{"formula": "Al₂GaGe₂RuSc₃", "sg": "Amm2, orthorhombic", "xc": "r²SCAN", "Sc 3d projected DOS at the Fermi level (states/eV per Sc atom)": 0.41, "Ru 4d projected DOS at the Fermi level (states/eV per Ru atom)": 0.20, "Ga 4s projected DOS at the Fermi level (states/eV per Ga atom)": 0.014, "Ga 4p projected DOS at the Fermi level (states/eV per Ga atom)": 0.11, "Al 3p projected DOS at the Fermi level (states/eV per Al atom)": 0.095, "Ge 4s projected DOS at the Fermi level (states/eV per Ge atom)": 0.004}
{"formula": "CoO₆OsSr₂", "sg": "P1̄, triclinic", "xc": "r2SCAN+U", "Sr 4d projected DOS at the Fermi level (states/eV per Sr atom)": 0.024, "Co 3d projected DOS at the Fermi level (states/eV per Co atom)": 0.10, "Os 5d projected DOS at the Fermi level (states/eV per Os atom)": 0.65, "O 2p projected DOS at the Fermi level (states/eV per O atom)": 0.11}